{"formula": "In6O", "sg": "R-3m", "xc": "DFT (r2SCAN)", "volume per atom [Å³ per atom]": 30.6}